Calculated properties

Compound  Space group  Theory  Refractive index extrapolated to infinite wavelength  ε<sub>inf</sub>  Refractive index at 589 nm  Birefringence Δn at long wavelengths  Birefringence value (Δn) at λ = 589 nm  Reciprocal dispersive power
EuBO3  P-1  r²SCAN shifted to the HSE06 gap  1.95  3.81  2.08  0.212  0.313  5.9